Computed values

crystal, space group, theory, result
Cr5Ge, Cmmm, DFT (r2SCAN), unit cell volume (Z = 2) 162.4 Å³
Gd2Si2O7, C2/m, hybrid DFT (HSE06), unit cell volume 296.7 Å³; number of formula units Z 2
AgCu3O2, R-3m, DFT (PBE), unit cell volume (hexagonal axes) 266.0 Å³; number of formula units Z 3; volume per atom 14.78 Å³
rhombohedral BN, -, GFN1-xTB (tight binding), unit cell volume (hexagonal axes) 55.46 Å³; number of atoms in the cell 6; volume per atom 9.244 Å³
Y2Ag15Zn2, R-3m, DFT (r2SCAN), "unit cell volume (hexagonal axes, 57 atoms) 1085 Å³"
enargite-type Cu3PS4, -, r²SCAN+rVV10, unit cell volume (16 atoms) 270.9 Å³; volume per atom 16.93 Å³
CsRbCaClI3, Imm2, r²SCAN-L, unit cell volume (14 atoms) 619.3 Å³
MoN, I4/mmm, PBE+rVV10L, unit cell volume 93.70 Å³; number of atoms in the cell 8
Li4Sn3GeN4O4, P1, DFT (PBEsol), unit cell volume 199.0 Å³; number of formula units Z 1
InAl2Bi3, P3m1, WC, unit cell volume 203.7 Å³; number of formula units Z 1
GaIn2BN4, Pm, DFT (PBE), unit cell volume (8 atoms) 96.52 Å³; volume per atom 12.06 Å³
Mg2SnPbS2Se2, Cm, HISS, unit cell volume 368.0 Å³; number of formula units Z 2
Ag2InSn, P4/mmm, PET-MAD-S 1.6 (machine-learned potential), unit cell volume 83.61 Å³; number of formula units Z 1; volume per atom 20.90 Å³
Li2Cu3Ge, R-3m, DFT (r2SCAN), unit cell volume (hexagonal axes) 247.9 Å³; number of formula units Z 3
Li2TlBr2Cl, P-4m2, DFT (r2SCAN), unit cell volume 154.8 Å³; number of formula units Z 1
Ca16HfZr15O48, P-1, r²SCAN0, unit cell volume 1018 Å³; number of formula units Z 1
C21H14NOP, P21, r²SCAN+rVV10, unit cell volume (Z = 2) 783.6 Å³; volume per atom 10.31 Å³
Ba2SiGeTe6, P1, DFT (r2SCAN), unit cell volume 381.0 Å³; number of atoms in the cell 10; volume per atom 38.10 Å³
ZnTe, P-3m1, r²SCAN+rVV10, unit cell volume (4 atoms) 113.0 Å³
ZrCuSi2, P4/nmm, optB88-vdW, unit cell volume 126.1 Å³; number of formula units Z 2; volume per atom 15.76 Å³
smithsonite (ZnCO3), R-3c, revTPSS, "unit cell volume (hexagonal axes, 30 atoms) 284.4 Å³; volume per atom 9.480 Å³"
Ta4Nb3, P6/mmm, DFT (LDA), unit cell volume (7 atoms) 123.4 Å³; volume per atom 17.63 Å³
SnSi5C6, P3m1, PET-OMat-S (machine-learned potential), unit cell volume (Z = 1) 136.9 Å³
CrB-type NbB, Cmcm, HSEsol, unit cell volume 88.90 Å³; number of atoms in the cell 8
RhIrAl2, P4/mmm, DFT (r2SCAN), unit cell volume (4 atoms) 53.24 Å³; volume per atom 13.31 Å³
Ti4C3Sn, R-3m, DFT (PBEsol), "unit cell volume (hexagonal axes, 24 atoms) 294.3 Å³; volume per atom 12.26 Å³"
Sc2BiSbTe6, Cm, rev-vdW-DF2, unit cell volume (Z = 2) 640.8 Å³; volume per atom 32.04 Å³
Mg2HfZrN4, P2/m, DFT (PBEsol), unit cell volume 89.71 Å³; number of formula units Z 1
Ta3Ni5, Cmmm, DFT (PBEsol), unit cell volume (16 atoms) 207.8 Å³
LaBrCl, Cmcm, r²SCAN+rVV10, unit cell volume (12 atoms) 329.4 Å³
HfMoWTiO8, Pmmm, DFT (PBE), unit cell volume (12 atoms) 141.0 Å³
ScIn4N5, I-4m2, revPBE0, unit cell volume 308.3 Å³; number of atoms in the cell 20